{"compound": "MnSnZn", "space_group": "P4/nmm", "method": "optB88-vdW", "remark": "not the ground state", "magnetic moment [μB per formula unit]": 2.82}
{"compound": "Tl2VBrCl5", "space_group": "Imm2", "method": "r²SCAN+U+rVV10", "net moment m per formula unit [μ_B]": 0.00}